When AlB2-type chromium diboride is calculated with TM (remark: other calculations of this phase find no net moment), the total spin moment per formula unit is 1.39 μB.